Simulation summary

crystal; space group; functional; result
Cs8LaSm7Ge8Se32; P1; HSEsol; "unit-cell volume 1739 Å³; number of formula units Z 1; volume per atom 31.05 Å³"
Hf2O; Pnnm; MACE-MPA-0 (machine-learned potential); cell volume (6 atoms) 91.38 Å³
C22H14O; P-1; r²SCAN+rVV10; "cell volume (Z = 2) 714.8 Å³; volume per atom 9.660 Å³"
Cd4S3Se; P3m1; PET-OMAD-S (machine-learned potential); cell volume V (8 atoms) 204.4 Å³